Calculated properties

With LAK, we obtain for monoclinic Si$_2$BGe in C2/m, No. 12 (in the Si$_2$CGe lattice) a mean Fermi velocity of 8.546 10⁵ m/s.
With DFT-r2SCAN, we obtain for MgSc2Fe in P4/mmm (-1% biaxial strain in the (001) plane) (remark: doubtful) a mean Fermi velocity of 3.530 10⁵ m/s.
With DFT (LDA), we obtain for cubic Ni$_2$AgZn in Fm$\bar{3}$m, No. 225 (under 16 GPa) (remark: doubtful) a mean Fermi velocity of 5.836 10⁵ m/s.
Calculations on TiZnPb2 in P4/mmm with TM (remark: doubtful) yield a mean Fermi velocity of 4.875 10⁵ m/s.